DFT results

compound, symmetry, method, nearest neighbours (In–S) [Å], nearest neighbours (Y–S) [Å], nearest neighbours (Rb–S) [Å]
Rb3Y2InS6, C2/m, r2SCAN+rVV10, 2.69, 2.76, 3.27